First-principles data

[r²SCAN] trigonal Ga₂Al₄As₃Sb₃ [P3m1]: density = 4.436 g/cm³, mean distance to the nearest neighbour = 2.531 Å, lattice constant a = 4.196 Å, lattice constant c = 20.56 Å, mean distance from the Al site to its 4 nearest neighbours = 2.586 Å
[HSE] Tm2CrS4 [Pca21] (remark: 4f levels left out): computed band gap = 1.15 eV
[r²SCAN+rVV10] triclinic C₈H₁₄O₂N₂ [P-1]: electrons per atom (filled shells, N 2p) = 3.8, band centre from the valence band top (filled shells, N 2p) = -5.15 eV
[mBEEF] orthorhombic CaV₂O₄ [Cmcm], point defect Cd_V, substituted fraction x = 1/12: density of states within about 0.4 eV of the Fermi level = 0.335 states/eV per atom, spin polarisation near the Fermi level = 100 %, net spin moment of the cell = 21 μB, largest spin moment on one atom = 2.012 μB